{"formula": "Al1 Ge3 Ir4 La2", "sg": "P4̄m2, tetragonal", "xc": "DFT (r2SCAN)", "product of resistivity and electron mean free path along the least favourable axis [×10⁻¹⁶ Ω m²]": 25.9}
{"formula": "Ca1 Ga1 Rh3 Zn1", "sg": "P6̄m2, hexagonal", "xc": "DFT (r2SCAN)", "product of resistivity and electron mean free path along the least favourable axis [×10⁻¹⁶ Ω m²]": 19.6}
{"formula": "Sr3Pd2Zn3", "sg": "Cmcm", "xc": "DFT (r2SCAN)", "product of resistivity and electron mean free path along the least favourable axis [×10⁻¹⁶ Ω m²]": 34.8}
{"formula": "ThCr2Si2-type NdCo₂P₂", "xc": "DFT (r2SCAN)", "product of resistivity and electron mean free path along the least favourable axis [×10⁻¹⁶ Ω m²]": 17.0, "transport spin polarization [%]": 33}
{"formula": "Cr1 Ir2 Ta1", "sg": "I4/mmm, tetragonal", "xc": "DFT (r2SCAN)", "product of resistivity and electron mean free path along the least favourable axis [×10⁻¹⁶ Ω m²]": 16.9}
{"formula": "Ag1 I2 Se6", "sg": "P1̄, triclinic", "xc": "r²SCAN+rVV10", "product of resistivity and electron mean free path along the least favourable axis [×10⁻¹⁶ Ω m²]": 180}
{"formula": "Cu2 Pd9 Te1", "sg": "P4/mmm, tetragonal", "xc": "DFT (r2SCAN)", "product of resistivity and electron mean free path along the least favourable axis [×10⁻¹⁶ Ω m²]": 12.4, "transport spin polarization [%]": 10}
{"formula": "Pd1 Pt3 Si4", "sg": "Pm, monoclinic", "xc": "DFT (r2SCAN)", "product of resistivity and electron mean free path along the least favourable axis [×10⁻¹⁶ Ω m²]": 20.3}
{"formula": "Mo5 Sc1 W6", "sg": "Immm, orthorhombic", "xc": "DFT (r2SCAN)", "product of resistivity and electron mean free path along the least favourable axis [×10⁻¹⁶ Ω m²]": 10.8}
{"formula": "Ga1 Nb4 Rh5", "sg": "Pmmm, orthorhombic", "xc": "DFT (r2SCAN)", "product of resistivity and electron mean free path along the least favourable axis [×10⁻¹⁶ Ω m²]": 18.7}
{"formula": "ordered SrMg₂Sn₁.₅Ge₀.₅", "sg": "P4̄m2, tetragonal", "xc": "DFT (r2SCAN)", "product of resistivity and electron mean free path along the least favourable axis [×10⁻¹⁶ Ω m²]": 397}
{"formula": "Ag1 Se4 Sn3", "sg": "Cmmm, orthorhombic", "xc": "r²SCAN+rVV10", "product of resistivity and electron mean free path along the least favourable axis [×10⁻¹⁶ Ω m²]": 24.5}
{"formula": "Ir6 Ti1 Zn5", "sg": "Cmmm, orthorhombic", "xc": "DFT (r2SCAN)", "product of resistivity and electron mean free path along the least favourable axis [×10⁻¹⁶ Ω m²]": 11.5}
{"formula": "Cu1 Mn1 Sr1 Te3", "sg": "Cmcm, orthorhombic", "xc": "r²SCAN+rVV10", "product of resistivity and electron mean free path along the least favourable axis [×10⁻¹⁶ Ω m²]": 51.8, "transport spin polarization [%]": 82}
{"formula": "Ga3 Ge2 Pt1 Sc2 Y1", "sg": "Amm2, orthorhombic", "xc": "DFT (r2SCAN)", "product of resistivity and electron mean free path along the least favourable axis [×10⁻¹⁶ Ω m²]": 23.8}
{"formula": "Au6 Ca3 Ge4 Mg1", "sg": "Imm2, orthorhombic", "xc": "DFT (r2SCAN)", "product of resistivity and electron mean free path along the least favourable axis [×10⁻¹⁶ Ω m²]": 44.4}
{"formula": "Nb1 Te3", "sg": "Cmcm, orthorhombic", "xc": "r²SCAN+rVV10", "product of resistivity and electron mean free path along the least favourable axis [×10⁻¹⁶ Ω m²]": 98.6}
{"formula": "Au2 Pd3 Y1", "sg": "Cmmm, orthorhombic", "xc": "DFT (r2SCAN)", "product of resistivity and electron mean free path along the least favourable axis [×10⁻¹⁶ Ω m²]": 27.9}
{"formula": "Ca1 Eu3 O12 V4", "sg": "Pm, monoclinic", "xc": "r²SCAN+U", "product of resistivity and electron mean free path along the least favourable axis [×10⁻¹⁶ Ω m²]": 816, "transport spin polarization [%]": -9}
{"formula": "Y3Ru2Cu", "sg": "P4/mmm", "xc": "DFT (r2SCAN)", "product of resistivity and electron mean free path along the least favourable axis [×10⁻¹⁶ Ω m²]": 17.2}
{"formula": "Cu1 Zn1", "sg": "Pnma, orthorhombic", "xc": "DFT (r2SCAN)", "product of resistivity and electron mean free path along the least favourable axis [×10⁻¹⁶ Ω m²]": 8.26}
{"formula": "Ag9 Ba1 In4", "sg": "I4/mcm, tetragonal", "xc": "DFT (r2SCAN)", "product of resistivity and electron mean free path along the least favourable axis [×10⁻¹⁶ Ω m²]": 21.8}
{"formula": "Hf6CrRu5", "sg": "Immm", "xc": "DFT (r2SCAN)", "product of resistivity and electron mean free path along the least favourable axis [×10⁻¹⁶ Ω m²]": 27.2, "transport spin polarization [%]": 18}
{"formula": "Mg2 Rh3 Si1", "sg": "Cmmm, orthorhombic", "xc": "DFT (r2SCAN)", "product of resistivity and electron mean free path along the least favourable axis [×10⁻¹⁶ Ω m²]": 21.0}